We ran HSEsol+SOC on Al₅NbPtRu₅ (space group I-4m2) and found that its cell volume per atom is 13.4 Å3/atom.
We ran r²SCAN on MgRu₂Y₂ (space group C2/c) and found that its cell volume per atom is 21.3 Å3/atom.